tetragonal HgMgTe2 in I-42d, #122; DFT-r2SCAN; NLO coefficient d_powder: 72.5 pm/V; largest second-harmonic generation d coefficient for all-parallel polarisations: 99.0 pm/V; Miller's ratio: 0.249 pm/V
orthorhombic Al2O10Rb2Si3 in Fdd2, #43; DFT-r2SCAN; NLO coefficient d_powder: 0.07 pm/V; largest second-harmonic generation d coefficient for all-parallel polarisations: 0.12 pm/V; Miller's ratio: 0.029 pm/V
rhombohedral O12P3SbTi in R3c, #161; DFT-r2SCAN; NLO coefficient d_powder: 1.88 pm/V; largest second-harmonic generation d coefficient for all-parallel polarisations: 2.78 pm/V; Miller's ratio: 0.205 pm/V
Li2CdGeS4 in Pmn21; DFT-r2SCAN; NLO coefficient d_powder: 5.34 pm/V; largest second-harmonic generation d coefficient for all-parallel polarisations: 10.7 pm/V; Miller's ratio: 0.120 pm/V
hexagonal MoS4Se2W2 in P-6m2, #187; DFT-r2SCAN; NLO coefficient d_powder: 14.1 pm/V; largest second-harmonic generation d coefficient for all-parallel polarisations: 20.4 pm/V; Miller's ratio: 0.014 pm/V
triclinic Ag2BaS3SnTe in P1, #1; DFT-r2SCAN; NLO coefficient d_powder: 21.7 pm/V; largest second-harmonic generation d coefficient for all-parallel polarisations: 42.4 pm/V; Miller's ratio: 0.107 pm/V
cubic GaLiSi in F-43m, #216; DFT-r2SCAN; NLO coefficient d_powder: 47.3 pm/V; largest second-harmonic generation d coefficient for all-parallel polarisations: 64.6 pm/V; refr. index: 4.167; Miller's ratio: 0.011 pm/V
hexagonal MoSe8W3 in P-6m2, #187; DFT-r2SCAN; NLO coefficient d_powder: 4.10 pm/V; largest second-harmonic generation d coefficient for all-parallel polarisations: 5.94 pm/V; Miller's ratio: 0.003 pm/V
monoclinic Cu2SSe3SiZn in Cm, #8; DFT-r2SCAN; NLO coefficient d_powder: 16.1 pm/V; largest second-harmonic generation d coefficient for all-parallel polarisations: 26.6 pm/V; Miller's ratio: 0.049 pm/V
rhombohedral BBe2F2H4NO3 in R3, #146; DFT-r2SCAN; NLO coefficient d_powder: 0.41 pm/V; largest second-harmonic generation d coefficient for all-parallel polarisations: 0.59 pm/V; Miller's ratio: 0.219 pm/V
monoclinic BiS2 in P21, #4; DFT-r2SCAN; NLO coefficient d_powder: 53.1 pm/V; largest second-harmonic generation d coefficient for all-parallel polarisations: 94.5 pm/V; Miller's ratio: 0.039 pm/V
orthorhombic LiO5TeV in P212121, #19; DFT-r2SCAN; NLO coefficient d_powder: 2.45 pm/V; largest second-harmonic generation d coefficient for all-parallel polarisations: 3.35 pm/V; Miller's ratio: 0.063 pm/V
hexagonal B2Ba3O12Ti3 in P-62m, #189; DFT-r2SCAN; NLO coefficient d_powder: 1.46 pm/V; largest second-harmonic generation d coefficient for all-parallel polarisations: 2.12 pm/V; Miller's ratio: 0.032 pm/V
hexagonal Cl2F12Pb7 in P-6, #174; DFT-r2SCAN; NLO coefficient d_powder: 0.26 pm/V; largest second-harmonic generation d coefficient for all-parallel polarisations: 0.38 pm/V; Miller's ratio: 0.013 pm/V
CdGaON in Pca21; DFT-r2SCAN; NLO coefficient d_powder: 16.0 pm/V; largest second-harmonic generation d coefficient for all-parallel polarisations: 31.1 pm/V; Miller's ratio: 0.154 pm/V
monoclinic In4S4Si in Cc, #9; DFT-r2SCAN; NLO coefficient d_powder: 20.0 pm/V; largest second-harmonic generation d coefficient for all-parallel polarisations: 37.5 pm/V; Miller's ratio: 0.019 pm/V